First-principles data

According to r²SCAN+rVV10, EuPo (europium polonide) (#225) has a mean Bader basin volume (Eu) of 22.9 Å³ and a mean Bader basin volume (Po) of 51.3 Å³.

At the r²SCAN+rVV10 level, Fm-3m Pt(100) on P4/nmm PbClF(001) (remark: this method failed a lab check: work of separation) shows a work of separation of 0.94 J/m².

According to r²SCAN+rVV10, Ac4CoBr5 (Immm) has a mean Bader charge (Co) of -2.18 e, a mean Bader charge (Ac) of 1.56 e and a mean Bader charge (Br) of -0.81 e.

At the r²SCAN level, the (1 0 1) surface plane of gold indium aluminum telluride (Au2InAlTe4) (#82) shows a surface energy of 0.19 J/m².